First-principles data

MoW3S3Se5 in P3m1 by r2SCAN+D3(BJ) -> unit-cell volume (12 atoms) 234.2 Å³
K2LaBiS4 in P2/m by DFT-PBEsol -> unit-cell volume (8 atoms) 218.9 Å³
ordered In0.75Al0.25N in Cm by DFT (r2SCAN) -> unit cell volume 236.9 Å³, number of atoms in the cell 16
LaPdAl4 in Pmma by DFT (r2SCAN) -> unit-cell volume (12 atoms) 233.2 Å³
Pd5Pt4Zn in Pmmm by DFT (r2SCAN) -> unit cell volume 148.9 Å³, number of formula units Z 1
Ti3Cu2ZnGa6 in P4/mmm by r2SCAN+rVV10 -> unit cell volume 171.5 Å³, number of atoms in the cell 12, volume per atom 14.29 Å³
NaCaScF6 in P3 by hybrid DFT (HSE06) -> volume of the unit cell (Z = 1) 102.1 Å³
ordered In0.875Al0.125As in Amm2 by DFT (r2SCAN) -> unit cell volume 886.1 Å³, number of atoms in the cell 32, volume per atom 27.69 Å³
HfTi3Pd4In2Sb2 in C2 by hybrid DFT (HSE06) -> volume of the conventional unit cell (24 atoms) 476.1 Å³
hydroxyl topaz (Al2SiO4(OH)2) in Pnma by optB88-vdW -> volume of the unit cell 363.9 Å³, number of atoms in the cell 44
Sc3Cu4 in I4/mmm by DFT-PBEsol -> unit-cell volume (14 atoms) 223.1 Å³, volume per atom 15.94 Å³
tetragonal KN3 in I4/mcm by WC -> volume of the unit cell 260.9 Å³, number of formula units Z 4